- Mn2B (space group I4/mcm, #140), +1% isotropic strain within the (100) plane: MACE-MPA-0 (machine-learned potential) lowest Γ-point phonon frequency excluding acoustic modes (imaginary reported as negative) 109.3 cm-1